{"compound": "gadolinium aluminum tantalum oxide (Gd₃AlTa₁₂O₃₆)", "space_group": "Cm", "method": "r2SCAN", "cell volume (104 atoms) [Å³]": 1303}
{"compound": "KSiP", "space_group": "P6₃mc", "method": "r2SCAN", "cell volume [Å³]": 143.4, "number of formula units Z": 2}